Calculated properties

Within r²SCAN, L12 Ni3Pd is found to have an orbital-resolved DOS at EF for Ni 3d (eV⁻¹ per Ni atom) of 1.37 and an orbital-resolved DOS at EF for Pd 4d (eV⁻¹ per Pd atom) of 0.48. Within r²SCAN, NaEuPd2Sn4 in Amm2 is found to have an orbital-resolved DOS at EF for Eu 5d (eV⁻¹ per Eu atom) of 0.46, an orbital-resolved DOS at EF for Eu 4f (eV⁻¹ per Eu atom) of 0.62, an orbital-resolved DOS at EF for Pd 4d (eV⁻¹ per Pd atom) of 0.19, an orbital-resolved DOS at EF for Sn 5s (eV⁻¹ per Sn atom) of 0.083 and an orbital-resolved DOS at EF for Sn 5p (eV⁻¹ per Sn atom) of 0.36. Within r²SCAN, MgMnZn4 in F-43m, #216 is found to have an orbital-resolved DOS at EF for Mn 3d (eV⁻¹ per Mn atom) of 0.48 and an orbital-resolved DOS at EF for Zn 3d (eV⁻¹ per Zn atom) of 0.005. Within r²SCAN, Sc7Ir2Se2 in Imm2, #44 is found to have an orbital-resolved DOS at EF for Sc 3d (eV⁻¹ per Sc atom) of 0.63, an orbital-resolved DOS at EF for Ir 5d (eV⁻¹ per Ir atom) of 0.16 and an orbital-resolved DOS at EF for Se 4p (eV⁻¹ per Se atom) of 0.019. TaWS4 in Amm2, #38 was studied in r²SCAN+rVV10, where its orbital-resolved DOS at EF for Ta 5d (eV⁻¹ per Ta atom) equals 0.78, its orbital-resolved DOS at EF for W 5d (eV⁻¹ per W atom) equals 0.69 and its orbital-resolved DOS at EF for S 3p (eV⁻¹ per S atom) equals 0.11. KMg3(CO3)4 in R32, #155 was studied in r²SCAN, where its orbital-resolved DOS at EF for C 2p (eV⁻¹ per C atom) equals 0.003 and its orbital-resolved DOS at EF for O 2p (eV⁻¹ per O atom) equals 0.57. Ca2Pt4Sn3 in Cmce, #64 was studied in r²SCAN, where its orbital-resolved DOS at EF for Ca 3d (eV⁻¹ per Ca atom) equals 0.26, its orbital-resolved DOS at EF for Pt 5d (eV⁻¹ per Pt atom) equals 0.31, its orbital-resolved DOS at EF for Sn 5s (eV⁻¹ per Sn atom) equals 0.082 and its orbital-resolved DOS at EF for Sn 5p (eV⁻¹ per Sn atom) equals 0.42. Within r²SCAN+rVV10, SrCdBi2 in I4/mmm, #139 is found to have an orbital-resolved DOS at EF for Sr 4d (eV⁻¹ per Sr atom) of 0.20, an orbital-resolved DOS at EF for Cd 4d (eV⁻¹ per Cd atom) of 0.002, an orbital-resolved DOS at EF for Bi 6s (eV⁻¹ per Bi atom) of 0.013 and an orbital-resolved DOS at EF for Bi 6p (eV⁻¹ per Bi atom) of 0.26. Within r²SCAN, Ba8Au3In2 in Cmmm is found to have an orbital-resolved DOS at EF for Ba 5d (eV⁻¹ per Ba atom) of 0.95, an orbital-resolved DOS at EF for Au 5d (eV⁻¹ per Au atom) of 0.036, an orbital-resolved DOS at EF for In 5s (eV⁻¹ per In atom) of 0.020 and an orbital-resolved DOS at EF for In 5p (eV⁻¹ per In atom) of 1.01. Within r²SCAN, BaPt2In in P63/mmc is found to have an orbital-resolved DOS at EF for Ba 5d (eV⁻¹ per Ba atom) of 0.28, an orbital-resolved DOS at EF for Pt 5d (eV⁻¹ per Pt atom) of 0.22, an orbital-resolved DOS at EF for In 5s (eV⁻¹ per In atom) of 0.050 and an orbital-resolved DOS at EF for In 5p (eV⁻¹ per In atom) of 0.41. Ru3IrO8 in Immm, #71 was studied in r²SCAN, where its orbital-resolved DOS at EF for Ru 4d (eV⁻¹ per Ru atom) equals 0.78, its orbital-resolved DOS at EF for Ir 5d (eV⁻¹ per Ir atom) equals 0.61 and its orbital-resolved DOS at EF for O 2p (eV⁻¹ per O atom) equals 0.20. Ba2AuIn12 in P4/nbm, #125 was studied in r²SCAN, where its orbital-resolved DOS at EF for Ba 5d (eV⁻¹ per Ba atom) equals 0.38, its orbital-resolved DOS at EF for Au 5d (eV⁻¹ per Au atom) equals 0.076, its orbital-resolved DOS at EF for In 5s (eV⁻¹ per In atom) equals 0.064 and its orbital-resolved DOS at EF for In 5p (eV⁻¹ per In atom) equals 0.28. Zr2NiAl3 in R-3m, #166 was studied in r²SCAN, where its orbital-resolved DOS at EF for Zr 4d (eV⁻¹ per Zr atom) equals 0.49, its orbital-resolved DOS at EF for Ni 3d (eV⁻¹ per Ni atom) equals 0.20 and its orbital-resolved DOS at EF for Al 3p (eV⁻¹ per Al atom) equals 0.085. Within r²SCAN, Ba4SrAg in P21/m, #11 is found to have an orbital-resolved DOS at EF for Ba 5d (eV⁻¹ per Ba atom) of 0.76, an orbital-resolved DOS at EF for Sr 4d (eV⁻¹ per Sr atom) of 0.60 and an orbital-resolved DOS at EF for Ag 4d (eV⁻¹ per Ag atom) of 0.026. CaNi4Cu in F-43m was studied in r²SCAN, where its orbital-resolved DOS at EF for Ca 3d (eV⁻¹ per Ca atom) equals 0.29, its orbital-resolved DOS at EF for Ni 3d (eV⁻¹ per Ni atom) equals 0.84 and its orbital-resolved DOS at EF for Cu 3d (eV⁻¹ per Cu atom) equals 0.090. Ti8CuC4 in C2/m was studied in r²SCAN, where its orbital-resolved DOS at EF for Ti 3d (eV⁻¹ per Ti atom) equals 0.78, its orbital-resolved DOS at EF for Cu 3d (eV⁻¹ per Cu atom) equals 0.11 and its orbital-resolved DOS at EF for C 2p (eV⁻¹ per C atom) equals 0.057.